- triclinic Ag$_{13}$Sb$_{2}$ in P-1, no. 2: r2SCAN average Ag Bader charge 0.00 e, average Sb Bader charge 0.00 e
- L21 CuNi$_{2}$Sb: r2SCAN average Ni Bader charge -0.14 e, average Cu Bader charge 0.10 e, average Sb Bader charge 0.17 e
- tetragonal Ag$_{2}$RbCs$_{2}$Br$_{7}$ in I4/mmm, no. 139: r²SCAN+rVV10 average Cs Bader charge 0.85 e, average Rb Bader charge 0.87 e, average Ag Bader charge 0.65 e, average Br Bader charge -0.55 e
- hexagonal Ga$_{3}$Zr$_{5}$ in P6$_{3}$/mcm, no. 193: r2SCAN average Zr Bader charge 1.09 e, average Ga Bader charge -1.82 e
- orthorhombic carbonyl diazide in Pnma, no. 62: r²SCAN+rVV10 average C Bader charge 1.93 e, average O Bader charge -1.22 e, average N Bader charge -0.12 e
- orthorhombic Ru$_{5}$V$_{7}$ in Cmmm, no. 65: r2SCAN average V Bader charge 0.89 e, average Ru Bader charge -1.24 e
- triclinic Pt$_{7}$Sr$_{2}$O$_{18}$ in P-1, no. 2: r2SCAN average Sr Bader charge 1.70 e, average Pt Bader charge 1.74 e, average O Bader charge -0.86 e
- Ca8Pt3Au2 in Cmmm: r2SCAN average Ca Bader charge 1.31 e, average Pt Bader charge -2.07 e, average Au Bader charge -2.14 e
- tetragonal Np$_{3}$LaCs$_{4}$O$_{12}$ in I4/mmm, no. 139: r²SCAN+U average Cs Bader charge 0.83 e, average La Bader charge 2.20 e, average Np Bader charge 2.77 e, average O Bader charge -1.15 e
- orthorhombic Ir$_{3}$U$_{2}$Si$_{5}$ in Ibam, no. 72: r2SCAN average U Bader charge 1.65 e, average Ir Bader charge -1.92 e, average Si Bader charge 0.49 e
- trigonal Rh$_{2}$FeBa$_{4}$O$_{9}$ in P321, no. 150: r²SCAN+U average Ba Bader charge 1.57 e, average Fe Bader charge 1.78 e, average Rh Bader charge 1.38 e, average O Bader charge -1.20 e
- tetragonal InZn$_{2}$Ti in P4/mmm, no. 123: r2SCAN average Ti Bader charge 1.18 e, average Zn Bader charge -0.39 e, average In Bader charge -0.40 e